Simulation summary

* trigonal C4GeMoW2 in P3m1, (11-20) biaxial strain, ε = +1%: PET-OMat-S (machine-learned potential) lowest zone-center optical phonon frequency (negative if imaginary) 49.64 cm^-1